First-principles data

N2 W3 in #167
functional: r2SCAN
cell volume V (hexagonal axes): 342.2 Å³
number of atoms in the cell: 30

Ag2 H1 N1 in #160
functional: PBE+D3(BJ)
cell volume V (hexagonal axes): 157.8 Å³
number of formula units Z: 3

ZrSnO4 in C2/c
functional: r2SCAN
cell volume V (24 atoms): 275.2 Å³
volume per atom: 11.47 Å³

C2 Zr1 in #191
functional: PET-OMat-S (machine-learned potential)
cell volume V: 29.91 Å³
number of atoms in the cell: 3

Cu1 Mn1 Sn1 in #186
functional: r2SCAN
cell volume V: 106.3 Å³
number of formula units Z: 2

Cu1 In1 O2 in #12
functional: PET-OMAD-S (machine-learned potential)
cell volume V: 109.2 Å³
number of formula units Z: 2
volume per atom: 13.65 Å³

LuSbO4 in I41/a
functional: HSE06
cell volume V: 291.1 Å³
number of formula units Z: 4
volume per atom: 12.13 Å³

CuI in P4/nmm
functional: r²SCAN+D4
cell volume V: 106.1 Å³
number of atoms in the cell: 4

ordered CaS₀.₈Se₀.₂ in #12
functional: PET-OMat-S (machine-learned potential)
cell volume V: 479.9 Å³
number of atoms in the cell: 20
volume per atom: 24.00 Å³

Al1 Cu1 F6 Tl1 in #5
functional: r2SCAN
cell volume V: 278.5 Å³
number of atoms in the cell: 18

Li3Pm2TlSn in R3m
functional: r2SCAN
cell volume V (hexagonal axes, 21 atoms): 475.6 Å³

Au2 Hg3 S4 in #112
functional: r²SCAN+rVV10
cell volume V (18 atoms): 438.8 Å³
volume per atom: 24.38 Å³